Computed values

crystal	symmetry	case	method	remark	surface energy [J/m^2]
Ba2Bi3(011) slab	Immm, orthorhombic	-	PBE	-	0.33
Ba2Pt	Fm-3m	(111) surface	PBE	-	0.31
Tl2PdSe2(010) slab	Cmmm, orthorhombic	-	r²SCAN+rVV10	-	0.42
RbPt2Ge2(001) slab	I4/mmm, tetragonal	alternative termination	r2SCAN	-	0.49
MnFe3(11-20) slab	P-6m2, hexagonal	6.1 Å slab	SevenNet-0 (machine-learned potential)	-	2.22
HfSnO4	Cmmm	(010) surface, 10.2 Å film	LDA	doubtful: it includes the strain energy of another functional's geometry	1.56
In4GaAs5	Imm2	(100) surface, 4.3 Å film	SevenNet-0 (machine-learned potential)	-	0.35
CaBi2(001) slab	Cmcm, orthorhombic	4.5 Å slab	r2SCAN	-	0.47
Ca2CuNiN2	Pmmm	(001) surface, no spin	r2SCAN	-	1.40
LiSc2Tc(331) slab	Fm-3m, cubic	-	r2SCAN	-	1.43
zinc-blende CdSe	F-43m	(110) surface, 11.0 Å film	revPBE	doubtful: it includes the strain energy of another functional's geometry	0.20
W2Mo5(001) slab	C2/m, monoclinic	15.5 Å slab	PBEsol	-	3.69
MoSi2-type Ti2Pd(001) slab	-	-	r²SCAN+rVV10	-	2.23
CaGa	Cmcm	(150) surface	r²SCAN+rVV10	-	0.86
MgZn2Te3(11-20) slab	P3m1, trigonal	4.4 Å slab	r²SCAN+rVV10	-	0.37
LiPbF3(100) slab	Pm-3m, cubic	-	r2SCAN	may be polar	1.33
MnFe2Co	P4mm	(110) surface, 4.0 Å film	MEAM (force field)	-	1.93
Pb3Cd2S3Te2(11-20) slab	R3m, rhombohedral	6.3 Å slab	PET-OMAD-S (machine-learned potential)	-	0.44
wurtzite lithium iodide(10-10) slab	-	11.9 Å slab	PET-MAD-S 1.6+D3(BJ) (machine-learned potential)	-	0.23
β-platinum dioxide(101) slab	Pnnm, orthorhombic	-	r2SCAN	-	2.02
Fe3Al2Si3	P-1	(100) surface, 8.4 Å film	PBEsol	-	2.84
WMoGeSi3	Amm2	(010) surface, 9.1 Å film	LDA	doubtful: it includes the strain energy of another functional's geometry	2.40
LiMgAs(100) slab	P4/nmm, tetragonal	7.9 Å slab	rev-vdW-DF2	doubtful: it includes the strain energy of another functional's geometry	0.94
Pt5SiSb2(321) slab	I4/mcm, tetragonal	-	r2SCAN	perhaps lowered by a distortion	0.33